{"compound": "orthorhombic MoWO5 (molybdenum tungsten oxide)", "space_group": "Amm2", "method": "GGA-PBEsol", "cell volume (Z = 2) [Å³]": 182.4}
{"compound": "monoclinic PbCdSn2Se4 (lead cadmium tin selenide)", "space_group": "C2/m", "method": "r²SCAN", "cell volume [Å³]": 431.2, "number of atoms in the cell": 16}
{"compound": "monoclinic Cd3SSeTe", "space_group": "Cm", "method": "Stillinger-Weber (force field)", "volume of the unit cell (12 atoms) [Å³]": 343.3}
{"compound": "rhombohedral Ir4As4Te3Se", "space_group": "R3", "method": "MACE-MPA-0 (machine-learned potential)", "unit-cell volume (hexagonal axes) [Å³]": 714.8, "number of formula units Z": 3}
{"compound": "hexagonal Mn2SeTe", "space_group": "P-6m2", "method": "optB88-vdW", "cell volume [Å³]": 86.00, "number of atoms in the cell": 4}
{"compound": "rhombohedral InGaZnO4 (indium gallium zinc oxide)", "space_group": "R3m", "method": "GGA-PBE", "volume of the unit cell (hexagonal axes, 21 atoms) [Å³]": 255.8}
{"compound": "monoclinic intermetallic Ir2Ga5", "space_group": "C2/c", "method": "GGA-PBEsol", "volume of the unit cell [Å³]": 447.2, "number of formula units Z": 4}
{"compound": "HgCd2S3", "space_group": "I-4m2", "method": "LDA", "cell volume V [Å³]": 288.8, "number of atoms in the cell": 12}
{"compound": "tetragonal BaCaRu2O6 (barium calcium ruthenium oxide)", "space_group": "I-42m", "method": "GGA-PBE", "volume of the conventional unit cell [Å³]": 251.5, "number of atoms in the cell": 20}
{"compound": "In3GaAlP5", "space_group": "Cm", "method": "GGA-PBEsol", "unit cell volume (20 atoms) [Å³]": 463.8, "volume per atom [Å³]": 23.19}
{"compound": "monoclinic AgCuF3 (silver copper fluoride)", "space_group": "P2_1/c", "method": "r²SCAN+U", "cell volume [Å³]": 252.4, "number of atoms in the cell": 20}
{"compound": "tetragonal YAg16Ga7B8S32", "space_group": "I-4", "method": "r²SCANh", "unit cell volume [Å³]": 2440, "number of atoms in the cell": 128}
{"compound": "trigonal SnO2 (tin oxide)", "space_group": "P3_221", "method": "PET-OMat-S+D3(BJ) (machine-learned potential)", "conventional cell volume (9 atoms) [Å³]": 146.5}
{"compound": "monoclinic intermetallic W4CuAgAl6", "space_group": "C2/m", "method": "SOGGA", "cell volume [Å³]": 352.7, "number of atoms in the cell": 24, "volume per atom [Å³]": 14.70}
{"compound": "monoclinic CaPt6B3 (calcium platinum boride)", "space_group": "Cm", "method": "r²SCAN", "unit cell volume [Å³]": 284.8, "number of formula units Z": 2}
{"compound": "cubic Fr2TiCl6 (francium titanium chloride)", "space_group": "Fm-3m", "method": "GGA-PBEsol", "unit-cell volume [Å³]": 1108, "number of atoms in the cell": 36}